{"compound": "In2Te5", "space_group": "I4/m", "method": "r²SCAN+rVV10", "energy above hull [meV/atom]": 0.0, "cohesive energy [eV/atom]": 2.85, "density [g/cm³]": 5.97, "formation energy with spin-orbit coupling [eV/atom]": -0.305, "expt.": "In2Te5 (phase not stated): formation enthalpy -175.3 kJ/mol (298.15 K)"}